First-principles data

* Yb7Al5Ge8 [C2/m]: r2SCAN meta-GGA states at the Fermi level per eV per atom of its element (Yb 5d) 0.17, states at the Fermi level per eV per atom of its element (Yb 4f) 1.13, states at the Fermi level per eV per atom of its element (Al 3p) 0.072, states at the Fermi level per eV per atom of its element (Ge 4s) 0.007, states at the Fermi level per eV per atom of its element (Ge 4p) 0.14
* Ba-Pd-Pt-Ga compound Ba2PdPt4Ga3 [P-4m2, No. 115]: r2SCAN meta-GGA states at the Fermi level per eV per atom of its element (Ba 5d) 0.34, states at the Fermi level per eV per atom of its element (Pd 4d) 0.33, states at the Fermi level per eV per atom of its element (Pt 5d) 0.28, states at the Fermi level per eV per atom of its element (Ga 4s) 0.073, states at the Fermi level per eV per atom of its element (Ga 4p) 0.42
* Ba4CuSb3O12 [Im-3m, No. 229]: r2SCAN meta-GGA states at the Fermi level per eV per atom of its element (Ba 5d) 0.001, states at the Fermi level per eV per atom of its element (Cu 3d) 1.70, states at the Fermi level per eV per atom of its element (Sb 5s) 0.029, states at the Fermi level per eV per atom of its element (Sb 5p) 0.011, states at the Fermi level per eV per atom of its element (O 2p) 0.024
* Tm5Si3C [P6_3/mcm, No. 193]: r2SCAN meta-GGA states at the Fermi level per eV per atom of its element (Tm 5d) 0.64, states at the Fermi level per eV per atom of its element (Si 3p) 0.59, states at the Fermi level per eV per atom of its element (C 2p) 0.70